Calculated properties

AgPSe (space group #62), +1.6% isotropic strain within the (001) plane; DFT (LDA); density of states within about 0.4 eV of the Fermi energy: 0.166 states/eV per atom
LiCuPu2O2Se2 (space group #115); r2SCAN shifted to the HSE06 gap; calculated absorption onset relative to the band gap: 0.02 eV; E_onset (direct absorption, α = 10/μm): 1.99 eV; direct absorption coefficient at 589 nm: 22 per μm; ideal solar cell efficiency for a 0.5 μm thick absorber with direct absorption only: 23.3 %
Mg2CdO3 (space group P-3m1), at 2 GPa; DFT-HSE06; calculated E_g (direct): 3.868 eV
Ba2OsH6 (space group #225), neutral Os vacancy (V_Os), 36-atom simulation cell; DFT-r2SCAN; calculated max. energy gap near E_F: 2.135 eV; calculated HOMO-LUMO gap: 0.000 eV
BiTaO4 (bismuth tantalate) (space group #115); SevenNet-0 (machine-learned potential); heat of formation: -1.99 eV atom⁻¹
TlErS2 (space group #166); r2SCAN+SOC; intrinsic carrier concentration n_i at T = 900 K: 6.8e+15 cm⁻³
Mg5Cu6Al (space group Immm); DFT-r2SCAN; unscreened Drude plasma energy: 7.39 eV; minimum Drude plasma frequency over polarization directions: 7.02 eV; ħω of the lowest plasmon: 14.09 eV; −ε_1/ε_2 at 633 nm: 0.39; fraction of incident sunlight absorbed by an opaque specimen: 22 %; fraction of daylight transmitted by a 10-nm-thick film: 16 %
Na2Sn(BO3)2 (space group #148); DFT-r2SCAN; m_e* (∥ ab): 0.53 m₀; effective electron mass in the c direction: 0.50 m₀
HfSiO4 (hafnium silicate) (space group #141), Al–Al complex (Al_Si–Al_Si); DFT-HSE06 (remark: the host may rearrange around Al_Si–Al_Si(+1)); M_tot (q = +1): 1 μ_B
Hf2WAl2Ga (space group #12); rMS-RPBEl; heat of formation: -0.36 eV atom⁻¹
Fe2O(SO4)2·8H2O (space group #2); r2SCAN+U+rVV10; crystal density: 2.14 g cm⁻³; decomposition energy ΔE_d (compound minus competing phases): 24 meV/atom; vs lab value: Fe2(OH)2(SO4)2(H2O)7 (hohmannite, P-1): density = 2.2 g/cm³
Li2TiOsO6 (space group #146); DFT-r2SCAN; heat of formation: -2.13 eV atom⁻¹
K3Ga3As4 (space group Pnna); r2SCAN+rVV10; electron band mass: 0.15 m₀
Li(100) [Im-3m] contact to CdUO4(010) [Cmmm]; r2SCAN+rVV10 with HSE06 band edges (remark: this method failed a lab check: a barrier's change between two metals on one substrate); Schottky barrier height for electrons: 0.722 eV; Schottky barrier height for holes: 2.78 eV
C13H8Br2ClN3O2 (space group #2); r2SCAN+rVV10; energy above the convex hull: 326 meV/atom; atomization energy per atom: 5.03 eV atom⁻¹; crystal density: 2.13 g cm⁻³
Fe(100) [Im-3m] on Co2FeAl(100) [Fm-3m], lattice match 3; r2SCAN+rVV10; smallest cross-interface atomic separation: 2.49 Å
lautite (CuAsS) (space group #62), neutral S vacancy (V_S), in the sulfur-rich limit; DFT-r2SCAN; defect formation energy (no ionic relaxation): 2.58 eV; change in net magnetisation: 0.0 μ_B
P-3m1 SiTe2(0001) on I4/m Ga2Te5(101); r2SCAN+rVV10 (remark: this method failed a lab check: work of separation); work per unit area to separate the interface into two free surfaces: 0.15 J/m2
Ba2Ag5Ga4 (space group #69); DFT-r2SCAN; unscreened plasma frequency: 3.43 eV; root mean square (RMS) electron velocity on the Fermi surface: 4.41 ×10⁵ m/s; product of electrical resistivity ρ and carrier mean free path λ: 20.6 ×10⁻¹⁶ Ω m²; plasma frequency along the direction where it is lowest: 3.32 eV; largest principal value of ω_p: 3.49 eV; best-axis ρλ: 19.5 ×10⁻¹⁶ Ω m²
K2CePd3S6 (space group #69); r2SCAN+rVV10; electron density-of-states effective mass: 12 m₀; N_C (300 K): 1e+21 cm⁻³; gap to the next-higher conduction band: 0.00 eV; effective hole mass: 3.5 m₀; DOS effective mass m*_DOS (holes): 6.0 m₀; effective density of states for holes at T = 300 K: 3.7e+20 cm⁻³
ordered AlP0.4As0.6 (space group #119); DFT-HSE06; calculated E_g (direct): 2.272 eV
Er2Ru3Ge5 (space group #72); DFT-r2SCAN; interband contribution to ε_2 at 0.5 eV: 25; interband contribution to ε_2 at 0.75 eV: 31; interband contribution to ε_2 at 1 eV: 25; interband contribution to ε_2 at 1.25 eV: 17; interband contribution to ε_2 at 1.5 eV: 19; interband contribution to ε_2 at 2 eV: 15
Sr2MgUO6 (space group P21/c); DFT-r2SCAN; effective longitudinal optical phonon frequency: 59 meV
Cu2CdSiS4 (space group Pmn21), (110) surface, ending in CdS over CuS; DFT-r2SCAN; E_surf: 0.33 J/m2
ZnMnTi2O6 (space group #146); r2SCAN+U; average volume per atom: 10.6 Å^3/atom
Ba3In(BO3)3 (10-11) (space group #148), a half layer of InO2 termination above 2 O, from the bulk band edges; DFT-r2SCAN; surface electron affinity χ: 1.87 eV
Ag4Zn3Al2 (space group P-1); DFT-r2SCAN; silver 4d occupation number per atom: 9.8; occupied Ag 4d band center relative to the Fermi level: -5.63 eV; zinc 3d occupation number per atom: 10; occupied Zn 3d band center relative to the Fermi level: -7.97 eV; aluminum 3p occupation number per atom: 3.0; occupied Al 3p band center relative to the Fermi level: -3.94 eV
Ta4Mo (space group #139); DFT-r2SCAN; reflectance (λ = 450 nm): 49 %; reflectance (λ = 550 nm): 49 %; reflectance (λ = 633 nm): 49 %; reflectance (λ = 650 nm): 49 %
Ti2VPt9 (space group #123); r2SCAN+SOC; spin magnetisation: 0.11 T
MgPd6Bi (space group #123); DFT-r2SCAN; interband contribution to ε_2 at 0.5 eV: 31; interband contribution to ε_2 at 0.75 eV: 32; interband contribution to ε_2 at 1 eV: 40; interband contribution to ε_2 at 1.25 eV: 44; interband contribution to ε_2 at 1.5 eV: 40; interband contribution to ε_2 at 2 eV: 27
(GaxY1−x)2Se3 (x = 0.9375) (space group #9), statistically disordered mixed crystal; DFT-HSE06; calculated bandgap: 2.16 eV
BiBO3 (bismuth orthoborate) (space group #167); DFT-r2SCAN; energy above the convex hull: 17 meV/atom; atomization energy per atom: 5.37 eV atom⁻¹; crystal density: 6.82 g cm⁻³; energy of formation including the spin-orbit interaction: -1.859 eV atom⁻¹